Simulation summary

Cs2RbBr3 in No. 164 | r2SCAN+rVV10 | nearest-neighbour bond length d(Rb–Br): 3.45 Å | nearest-neighbour bond length d(Cs–Br): 3.60 Å
AuSbTe in C2/c, (001) surface, ending in Te over Au | r2SCAN+rVV10 | γ_surf: 0.60 J/m2
NiAs2O6 in No. 162 | r2SCAN+U | electron effective mass in the ab plane: 0.32 m_e | electron effective mass along c: 0.43 m_e
Ta4Ti3 in No. 191 | r²SCAN | electronic DOS in a window of about ±0.2 eV centered on the Fermi energy: 1.572 states/eV per atom
La2Pt4SnSi3 in No. 115 | r²SCAN | reflectivity at 450 nm: 45 % | reflectivity at 550 nm: 43 % | reflectivity at 633 nm: 49 % | reflectivity at 650 nm: 50 %
Co2AuGe4 in No. 166 | r²SCAN | ε2 at 3 eV excluding the intraband (Drude) term: 14 | ε2 at 5 eV excluding the intraband (Drude) term: 11
Ba3FeSbO7 in No. 107, temperature: 300 K | r2SCAN+U | median speed of the phonons responsible for heat conduction along the hardest heat-flow direction: 2.2 km s⁻¹ | median relaxation time of heat-carrying phonons along the lowest-κ direction: 38 ps
Pb2In3Br7 in No. 36, (001)-oriented surface | r²SCAN | γ_surf: 0.14 J/m2
Bi2Ta3S6 in No. 193 | r²SCAN | B0: 76 GPa
Cs2PdClF3 in No. 38 | r²SCAN | mean Bader atomic volume of cesium: 35.4 Å3 | mean Bader atomic volume of palladium: 20.7 Å3 | mean Bader atomic volume of chlorine: 32.7 Å3 | mean Bader atomic volume of fluorine: 15.7 Å3
Y2HfRh3 in P-3m1 | r²SCAN | mean Bader atomic volume of yttrium: 14.0 Å3 | mean Bader atomic volume of hafnium: 14.5 Å3 | mean Bader atomic volume of rhodium: 23.8 Å3
melt-quenched amorphous Al24.8Y15.2O60 | r2SCAN+rVV10 (remark: a learned potential made the glass) | Cahill-Pohl lower limit to the thermal conductivity at 300 K: 1.2 W m⁻¹ K⁻¹ | κ_min (Cahill-Pohl, high-T limit): 1.4 W m⁻¹ K⁻¹ | longitudinal elastic wave speed: 6.47 km s⁻¹ | shear-wave velocity VS: 3.52 km s⁻¹